Calculated properties

Formula  Symmetry  System  Functional  Remark  Result
monoclinic GeSiS₃  #14  Siᵢ center  hybrid DFT (HSE06)  -  (4+/3+) charge transition level above the VBM 0.02 eV; (4+/3+) charge transition level below the CBM 2.88 eV; (3+/2+) charge transition level above the VBM 0.06 eV; (3+/2+) charge transition level below the CBM 2.84 eV; (2+/0) charge transition level above the VBM 1.19 eV; (2+/0) charge transition level below the CBM 1.71 eV
monoclinic YBS₃O₁₂  #15  Zr_Y center  r2SCAN with HSE06 band edges  -  (+/0) charge transition level above the VBM 4.55 eV; (+/0) charge transition level below the CBM 3.01 eV; (0/-) charge transition level above the VBM 7.41 eV
WOF4  I4  Nb on W's site  hybrid DFT (HSE06)  -  (0/-) charge transition level above the VBM 2.55 eV; (0/-) charge transition level below the CBM 3.73 eV
rhombohedral ZnInAsTe  #160  Va_As center  hybrid DFT (HSE06)  further charges may be stable  (3+/+) charge transition level above the VBM 0.14 eV; (3+/+) charge transition level below the CBM 0.87 eV; (+/-) charge transition level above the VBM 0.71 eV; (+/-) charge transition level below the CBM 0.30 eV
tetragonal Al₂GeSe  #122  Se_Ge center  r2SCAN with HSE06 band edges  further charges may be stable  (2+/0) charge transition level above the VBM 1.27 eV; (2+/0) charge transition level below the CBM 0.54 eV
triclinic Bi₆Ti₃TeO₁₈  #1  Hᵢ center  r2SCAN with HSE06 band edges  further charges may be stable  (+/-) charge transition level above the VBM 2.80 eV; (+/-) charge transition level below the CBM 0.95 eV
Cs3Tb2DyS6  C2/m  Zr on Dy's site  r2SCAN+rVV10 with HSE06 band edges  further charges may be stable; 4f levels left out  (+/0) charge transition level above the VBM 2.50 eV; (+/0) charge transition level below the CBM 0.49 eV
rhombohedral HgCdSeS  #160  Va_Se center  DD-RSH-CAM  further charges may be stable  (2+/0) charge transition level above the VBM 0.78 eV; (2+/0) charge transition level below the CBM 0.13 eV
monoclinic Ge₃F₈  #14  Va_Ge center  hybrid DFT (HSE06)  -  (0/2-) charge transition level above the VBM 2.30 eV; (0/2-) charge transition level below the CBM 3.58 eV
olivine-type magnesium thioaluminate  -  S_Al center, 4c (0.41, 0.25, 0.91)  hybrid DFT (HSE06)  further charges may be stable  (3+/+) charge transition level above the VBM 0.24 eV; (3+/+) charge transition level below the CBM 3.83 eV; (+/0) charge transition level above the VBM 1.55 eV; (+/0) charge transition level below the CBM 2.51 eV; (0/-) charge transition level above the VBM 1.79 eV; (0/-) charge transition level below the CBM 2.27 eV
low quartz (silica)  -  B_Si–N_O center  DFT (r2SCAN)  B_Si–N_O(+2) has rearranged away from the named sites; the host may rearrange around B_Si–N_O(+2)  (2+/+) charge transition level above the VBM -0.73 eV
orthorhombic ordered InAs₀.₂₅P₀.₇₅  #38  Si_P center, 2b site (0.5, 0, 0.37)  r2SCAN+rVV10 with HSE06 band edges  -  (0/-) charge transition level above the VBM 0.02 eV; (0/-) charge transition level below the CBM 1.08 eV
2H-MoS2  P63/mmc  Al on Mo's site  r2SCAN+rVV10 with HSE06 band edges  further charges may be stable  (0/-) charge transition level above the VBM 0.43 eV; (0/-) charge transition level below the CBM 1.05 eV
monoclinic KAu(IO₃)₄  #5  Cl_O center, 4c (0.12, 0.82, 0.4)  r2SCAN with HSE06 band edges  -  (+/0) charge transition level above the VBM 2.62 eV; (+/0) charge transition level below the CBM 1.11 eV; (0/-) charge transition level above the VBM 2.91 eV; (0/-) charge transition level below the CBM 0.83 eV
tetragonal MgCdZn₂Te₄  #121  F_Te center  r2SCAN+rVV10 with HSE06 band edges  -  (+/-) charge transition level above the VBM 1.42 eV; (+/-) charge transition level below the CBM 0.82 eV
spinel zinc thioaluminate  -  Hᵢ center  hybrid DFT (HSE06)  -  (+/-) charge transition level above the VBM 2.34 eV; (+/-) charge transition level below the CBM 1.09 eV
monoclinic indium niobate (InNbO₄)  #13  Nb_In center  hybrid DFT (HSE06)  -  (2+/+) charge transition level above the VBM 3.58 eV; (2+/+) charge transition level below the CBM 1.30 eV; (+/0) charge transition level above the VBM 4.15 eV; (+/0) charge transition level below the CBM 0.73 eV; (0/-) charge transition level above the VBM 4.65 eV; (0/-) charge transition level below the CBM 0.22 eV
monoclinic CaTe₂O₅  #14  Ni_Te center, crystallographic site 4e, x/a = 0.35, y/b = 0.14, z/c = 0.49  DD-RSH-CAM  -  (+/2-) charge transition level above the VBM 2.36 eV; (+/2-) charge transition level below the CBM 3.83 eV; (2-/4-) charge transition level above the VBM 5.19 eV; (2-/4-) charge transition level below the CBM 1.00 eV
a-AlN  -  Ti_Al center, site average  hybrid DFT (HSE06)  this method failed its lab check in oxides; a learned potential made the glass  (+/0) charge transition level above the VBM 2.53 eV; (+/0) charge transition level below the CBM 0.98 eV
orthorhombic BaB₂Se₆  #64  Cl_Se center, 16g (0.21, 0.19, 0.59)  hybrid DFT (HSE06)  -  (+/0) charge transition level above the VBM 1.02 eV; (+/0) charge transition level below the CBM 1.70 eV; (0/-) charge transition level above the VBM 1.04 eV; (0/-) charge transition level below the CBM 1.67 eV
rhombohedral barium hexafluoroplumbate (BaPbF₆)  #148  Va_F center  DD-RSH-CAM  further charges may be stable  (+/-) charge transition level above the VBM 6.09 eV; (+/-) charge transition level below the CBM 2.39 eV
rhombohedral CdIn₄As₄S  #160  F_S center  hybrid DFT (HSE06)  -  (+/0) charge transition level above the VBM 0.47 eV; (+/0) charge transition level below the CBM 0.00 eV
cubic ordered Ga₀.₂₅Al₀.₇₅N  #215  Va_N center  hybrid DFT (HSE06)  -  (3+/2+) charge transition level above the VBM 0.59 eV; (3+/2+) charge transition level below the CBM 4.04 eV; (2+/+) charge transition level above the VBM 0.80 eV; (2+/+) charge transition level below the CBM 3.83 eV; (+/0) charge transition level above the VBM 3.93 eV; (+/0) charge transition level below the CBM 0.70 eV
monoclinic SrSi₇N₁₀  #7  Va_N center, at (0.63, 0.13, 0.3), Wyckoff 2a  r2SCAN with HSE06 band edges  further charges may be stable  (-/2-) charge transition level above the VBM 4.45 eV; (-/2-) charge transition level below the CBM 0.87 eV; (2-/3-) charge transition level above the VBM 4.84 eV; (2-/3-) charge transition level below the CBM 0.49 eV
rhombohedral CdInPSe  #160  O_P center  hybrid DFT (HSE06)  -  (+/0) charge transition level above the VBM 1.34 eV; (+/0) charge transition level below the CBM 0.02 eV
Sc2TeSe2  Immm  F on Te's site  DD-RSH-CAM  -  (+/0) charge transition level above the VBM 1.50 eV; (+/0) charge transition level below the CBM 0.02 eV
B4C  Cm  P on C's site, site 2a at 0.2 0 0.99  r2SCAN with HSE06 band edges  -  (+/-) charge transition level above the VBM 3.08 eV; (+/-) charge transition level below the CBM 0.72 eV
tetragonal Mg₂CdZn₂Te₅  #119  F_Te center, Wyckoff 4f, x = 0, y = 0.5, z = 0.65  r2SCAN+rVV10 with HSE06 band edges  -  (+/-) charge transition level above the VBM 1.65 eV; (+/-) charge transition level below the CBM 0.68 eV
ilmenite lithium niobate  -  C_O center  hybrid DFT (HSE06)  -  (4+/3+) charge transition level above the VBM 3.51 eV; (4+/3+) charge transition level below the CBM 1.99 eV
C40 CrSi2  P6222  N on Si's site  r2SCAN with HSE06 band edges  further charges may be stable  (-/3-) charge transition level above the VBM 0.56 eV; (-/3-) charge transition level below the CBM 0.81 eV
monoclinic Sr₂MgTeO₆  #12  Sr_Mg center  r2SCAN with HSE06 band edges  -  (+/0) charge transition level above the VBM 0.74 eV; (+/0) charge transition level below the CBM 3.84 eV
orthorhombic In₂GeS₄  #62  S_Ge center  hybrid DFT (HSE06)  further charges may be stable  (2+/0) charge transition level above the VBM 0.29 eV; (2+/0) charge transition level below the CBM 1.00 eV